DFT results

cubic CoSi(100) on top of tetragonal NbP(101)
functional: r2SCAN+rVV10
work of separation: 3.19 J m-2
shortest interfacial contact distance: 2.09 Å
contact potential difference Φ(CoSi) − Φ(NbP): 0.10 eV

Ruddlesden-Popper Sr3Cr2O7 (space group #139)
functional: HSE06
calculated minimum direct energy gap: 2.25 eV

InB5O8(OH)2 (space group #5)
functional: r2SCAN
electron occupation of the 5s subshell per indium atom: 0.5
occupied In 5s band center relative to the valence band maximum: -5.51 eV
electron occupation of the 5p subshell per indium atom: 0.7
occupied In 5p band center relative to the valence band maximum: -3.72 eV
electron occupation of the 1s subshell per hydrogen atom: 0.4
occupied H 1s band center relative to the valence band maximum: -7.03 eV

hexagonal Ti(0001) on top of orthorhombic GeAsSe(001)
functional: r2SCAN+rVV10
remark: this method failed a lab check: work of separation
work of separation: 2.42 J m-2

PdS2 on PtS2
functional: r2SCAN+rVV10 with HSE06 band edges
remark: this method failed a lab check: barrier for holes
valence band discontinuity ΔE_v (positive if higher in PtS2): -0.603 eV

BaLa2ZnTe4S (space group I4/mcm)
functional: r2SCAN
ΔH_f: -1.65 eV/atom

Nb3SnGe5 (space group #5)
functional: PBEsol
ΔH_f: -0.37 eV/atom

Ba4Ta2O9 (space group #189)
functional: r2SCANh
net spin moment: 0.00 μB per atom

Ag8Ga2Al (space group #12)
functional: r2SCAN
EFG tensor eigenvalue V_zz for Ga: -2.15 ×10²¹ V/m²
electric field gradient asymmetry η at the gallium nucleus: 0.43
Ga quadrupolar coupling constant C_Q (absolute value): 8.90 MHz
highest ν_NQR(Ga): 4.59 MHz
EFG tensor eigenvalue V_zz for Al: -0.21 ×10²¹ V/m²
electric field gradient asymmetry η at the aluminum nucleus: 0.78

MnPtO3 (space group #148)
functional: MACE-MPA-0 (machine-learned potential)
lowest optical phonon frequency at Γ (imaginary shown as negative): 128.0 cm-1

Bi2Se3 (space group #12)
functional: HSE06 + SOC
undoped Seebeck coefficient along the third-best conducting direction at 300 K: -38 μV/K
undoped Seebeck coefficient along the third-best conducting direction at 600 K: 116 μV/K
undoped Seebeck coefficient along the third-best conducting direction at 900 K: 103 μV/K

Nb3O8 (space group #51)
functional: r2SCAN
DOS(E_F): 0.22 per eV per atom

PbSe2 (space group #205)
functional: r2SCAN+rVV10
average atomic basin volume of lead from Bader analysis: 26.8 Å^3
average atomic basin volume of selenium from Bader analysis: 32.8 Å^3

ThGeO4 (space group I41/a)
functional: HSE06
calculated minimum direct energy gap: 6.13 eV
crystal density: 8.05 g/cm^3
measured: density = 8.05 g/cm³ (scheelite (α), X-ray density)

MnFeSn (space group #62)
functional: SevenNet-l3i5 (machine-learned potential)
lowest optical phonon frequency at Γ (imaginary shown as negative): 68.94 cm-1

Ac3NiGa2O9 (space group #164)
functional: r2SCAN+U
net spin moment: 0.07 μB per atom

KBaPO4 (space group #62)
functional: r2SCAN
remark: without LO-TO splitting
top zone-centre optical mode: 1078 cm-1

Ba2Se3 (space group #12)
functional: diffusion Monte Carlo on cohesion (with LDA's fixed nodes, against r2SCAN+rVV10)
DMC correction to E_coh: -0.23 eV/atom

TbHo3S6 (space group P21/m), Mg on Tb's site
functional: DD-RSH-CAM
remark: 4f levels left out
(+/−) level relative to the valence band maximum: 0.68 eV
(+/−) level's depth below the conduction band minimum: 1.52 eV

Sc3NbRu4 (space group #139)
functional: r2SCAN
mean imaginary part of the interband dielectric function from 800 to 2500 nm: 16

BaGeB2Se6 (space group P1), electrons
functional: HSE06 + SOC
Seebeck coefficient at 600 K and a carrier concentration of 1e+18 cm⁻³: -724 μV/K
Seebeck coefficient at 600 K and a carrier concentration of 1e+19 cm⁻³: -526 μV/K
Seebeck coefficient at 600 K and a carrier concentration of 1e+20 cm⁻³: -328 μV/K
Seebeck coefficient at 600 K and a carrier concentration of 1e+21 cm⁻³: -134 μV/K

BaAgSb (space group P63/mmc)
functional: r2SCAN+rVV10
ratio of bulk modulus to shear modulus: 1.52
longitudinal elastic wave velocity (v_l): 3.64 km s⁻¹
v_t: 2.15 km s⁻¹
Debye-averaged speed of sound: 2.38 km s⁻¹
Debye temperature: 226 K
lower limit of lattice thermal conductivity: 0.45 W/mK

Hf2Ni2Zn3 (space group C2/m), (100) surface, 12.3 Å film
functional: optPBE-vdW
work function: 4.04 eV

Hf2Zr3Zn3 (space group #71)
functional: r2SCAN
nearest-neighbour Zr–Zn distance: 2.80 Å
nearest-neighbour Hf–Zn distance: 2.81 Å

monoclinic AlNbO4, Mg-for-Al substitution
functional: r2SCAN with HSE06 band edges
ZPL position for electron capture by a center of charge 0: 4.09 eV
reorganization energy for electron capture by the q = 0 defect: 1.25 eV
average vibrational quantum for electron capture by a centre of charge 0: 72 meV
lower bound on the electron–phonon coupling strength (Huang–Rhys S) for electron capture at defect charge 0: 17.3
classical barrier for nonradiative electron capture in the 0 charge state: 1.60 eV
free-to-bound emission peak (radiative electron capture, initial q = 0): 2.83 eV

HfTa2Co9 (space group #166)
functional: r2SCAN
Bader partial charge averaged over Hf sites: 1.68 e
Bader partial charge averaged over Ta sites: 0.97 e
Bader partial charge averaged over Co sites: -0.40 e

MgBeSiC2 (space group #156), H interstitial
functional: r2SCAN, against HSE06's band edges
defect donor level below the conduction band edge: 0.57 eV
acceptor charge transition level referenced to the VBM: 1.62 eV
distance of the deepest charge transition level from the closer band edge: 0.57 eV
formation energy of interstitial H⁺ with the Fermi level at the valence band maximum: 0.83 eV

KRbSiF2Cl4 (space group #8)
functional: vdW-DF3-opt1
electron effective mass m*: 0.60 m0

CsPdBr3 (space group C2/m), +1.5% biaxial strain in the (100) plane
functional: r2SCAN
calculated VBM–CBM gap: 1.48 eV

MgAuF6 (space group #15)
functional: r2SCAN
Néel temperature: 3.6 K
mean-field transition temperature T_MF: 5.6 K
Curie–Weiss temperature: -3.5 K
bandwidth of the spin-wave dispersion: 3.5 meV
spin-wave velocity along the fastest direction: 2.0 km s⁻¹
slowest magnon speed: 0.38 km s⁻¹

BaGe7P12 (space group #148)
functional: HSE06
calculated minimum direct energy gap: 1.74 eV

amorphous In8Se56S36
functional: r2SCAN with HSE06's shift
remark: a learned potential made the glass; this method failed a lab check: Tauc gap, between like materials
calculated optical gap E_opt from Tauc extrapolation: 1.532 eV